Fe3VO6 in R32, No. 155
functional: r2SCAN+U
cell volume V (hexagonal axes, Z = 6): 612.0 Å³

SnTe3 in P4/nmm, No. 129
functional: r2SCAN
unit cell volume (8 atoms): 257.8 Å³
volume per atom: 32.22 Å³

CoNi2Ga3 in P4/mmm, No. 123
functional: SevenNet-0 (machine-learned potential)
volume of the conventional unit cell: 73.21 Å³
number of formula units Z: 1
volume per atom: 12.20 Å³

Ac2Si2S7 in P-1, No. 2
functional: HSE06
conventional cell volume (44 atoms): 1064 Å³

LaAuO3 in Ama2, No. 40
functional: revPBE0
unit cell volume: 306.9 Å³
number of atoms in the cell: 20
volume per atom: 15.34 Å³

CrIrCo in P2_1/m, No. 11
functional: PBEsol
unit cell volume: 70.32 Å³
number of formula units Z: 2

La4Ir3RhAu2 in Cm, No. 8
functional: PBEsol
cell volume: 452.8 Å³
number of atoms in the cell: 20

Mg3Y2Sc in P4/mmm
functional: PET-OMAD-S (machine-learned potential)
unit cell volume: 151.3 Å³
number of atoms in the cell: 6
volume per atom: 25.22 Å³

tetragonal tungsten bronze K2LaNb5O15 in P4/mbm, No. 127
functional: r2SCAN
unit cell volume: 624.7 Å³
number of formula units Z: 2

Ca2MnSF4 in P6_3/mmc, No. 194
functional: r2SCAN+U
unit cell volume: 250.2 Å³
number of formula units Z: 2

Ta4Nb2CN5 in Pm
functional: PET-OMat-S (machine-learned potential)
cell volume V (12 atoms): 140.4 Å³
volume per atom: 11.70 Å³

HfTaN2 in P4/mmm, No. 123
functional: SevenNet-0 (machine-learned potential)
unit cell volume: 44.89 Å³
number of atoms in the cell: 4

RhSi in P6_3/mmc, No. 194
functional: r2SCAN
unit-cell volume (Z = 2): 58.40 Å³

Cd2SeTe in R-3m, No. 166
functional: PET-MAD-S 1.6 (machine-learned potential)
unit-cell volume (hexagonal axes): 306.4 Å³
number of formula units Z: 3
volume per atom: 25.53 Å³

RuGe in P6/mmm
functional: HISS
volume of the conventional unit cell: 96.82 Å³
number of atoms in the cell: 6

CoNiAlSi in P2_1, No. 4
functional: PBE
unit-cell volume (Z = 2): 92.56 Å³

Sr4HfGe3O12 in Im-3m, No. 229
functional: r2SCAN
conventional cell volume: 467.2 Å³
number of atoms in the cell: 40
volume per atom: 11.68 Å³

MgBe2Se3 in Cmc2_1, No. 36
functional: r2SCAN+rVV10
volume of the conventional unit cell (Z = 4): 473.5 Å³
volume per atom: 19.73 Å³

Zn2Ga2O5 in R3m, No. 160
functional: PBEsol
cell volume V (hexagonal axes, Z = 3): 294.8 Å³

CdHg4Se2Te3 in I-4m2, No. 119
functional: PBEsol
unit-cell volume (20 atoms): 644.9 Å³

Ca2YS3 in P-3m1, No. 164
functional: r2SCAN
cell volume (6 atoms): 133.3 Å³
volume per atom: 22.22 Å³

Ce3Sn5 in Cmcm, No. 63
functional: r2SCAN
volume of the unit cell (Z = 4): 906.2 Å³
volume per atom: 28.32 Å³

Cu2ZnGaTe4 in Fmm2, No. 42
functional: MACE-MPA-0 (machine-learned potential)
cell volume: 903.7 Å³
number of formula units Z: 4

LaMg2MnGaP4 in P3, No. 143
functional: r2SCAN+rVV10
unit cell volume: 1211 Å³
number of atoms in the cell: 54